{"formula": "Sn4Ge3C", "sg": "Cm, #8", "xc": "DFT-r2SCAN", "density [g/cm³]": 5.809, "mean distance to the nearest neighbour [Å]": 2.336, "lattice constant a [Å]": 13.65, "lattice constant b [Å]": 4.132, "lattice constant c [Å]": 7.238, "β of the conventional cell [°]": 99.29}